First-principles data

BaSrMgSbP in Cmc21 by r2SCAN+rVV10 and r2SCAN -> maximum e33 over all directions 0.54 C/m2, highest longitudinal piezoelectric charge constant d 14.4 pC/N, largest piezoelectric shear constant d 25.0 pC/N, magnitude of dh 3.9 pC/N, longitudinal g_max 98.5 mV m/N, maximum piezoelectric coupling k² for the thickness mode 3.5 %
La5NO2S4 in C2/m, no. 12, T/K = 300 by r²SCAN -> median group speed of heat-carrying modes in the direction of poorest heat conduction 1.9 km s⁻¹, median relaxation time of heat-carrying phonons along the lowest-κ direction 20 ps
CsTlTe in P3m1 by MS2 -> formation energy from the elements -0.63 eV/atom
AlNbZr in P6_3/mmc, no. 194 by PBEsol (remark: without LO-TO splitting) -> maximum zone-center phonon frequency (no LO-TO splitting) 349 1/cm
BaLiSb in P6_3/mmc, no. 194 by r2SCAN+rVV10 shifted to the HSE06 gap -> long-wavelength refractive index 2.91, ion-clamped dielectric constant 8.49, 589 nm refractive index 3.94, birefringence Δn at long wavelengths 0.156, 589 nm birefringence 0.309, direct absorption edge (α = 1 μm⁻¹) 1.48 eV
Am7O12 in R-3, no. 148 by HSE06 -> calculated bandgap Eg for a single spin orientation 5.52 eV
a-SiO0.762N0.825 by r2SCAN+rVV10 (remark: a learned potential made the glass) -> mean Born effective charge (BEC) on nitrogen atoms -2.21 e, mean Born effective charge (BEC) on oxygen atoms -1.86 e, mean Born effective charge (BEC) on silicon atoms 3.24 e
GaLaO5Sr2 in Fmmm, no. 69, Ga on the La site by r2SCAN with HSE06 band edges -> (+/0) CTL above the VBM 0.82 eV, (+/0) CTL below the CBM 4.17 eV, (0/2-) CTL above the VBM 2.91 eV, (0/2-) CTL below the CBM 2.08 eV
double perovskite CoO6ReSr2 by r²SCAN -> site magnetic moment (max.) 2.54 Bohr magnetons, magnetic polarization J 0.00 T, modulus of the electron spin polarization P(EF) 0.00 %, energy of the lowest non-ferromagnetic order relative to the ferromagnetic state -5 meV per magnetic atom
Na3WF7 in Cm by r2SCAN+U -> magnetic polarization J 0.16 T
AgO7S2Ta in Cmcm, no. 63 by r2SCAN0 -> calculated bandgap energy 4.55 eV
Br2Cu2ITl in P2_1/m, no. 11 by r2SCAN+rVV10 -> single-crystal elastic constant C11 29.1 GPa, single-crystal elastic constant C12 19.7 GPa, single-crystal elastic constant C13 14.4 GPa, single-crystal elastic constant C22 39.1 GPa, single-crystal elastic constant C23 17.3 GPa, single-crystal elastic constant C33 26.6 GPa